With LDA, we obtain for lithium zinc phosphide (LiZnP) (F-43m) a cell volume (Z = 4) of 176.6 Å³. Calculations on SnGeSb4Te8 (P2/m) with revPBE yield a cell volume of 451.0 Å³ and a number of formula units Z of 1. Calculations on TaNbCAs (P63mc) with r2SCAN yield a cell volume (Z = 2) of 114.3 Å³. Calculations on rock-salt CaTe (Fm-3m) with HSE06 yield a cell volume (Z = 4) of 259.9 Å³.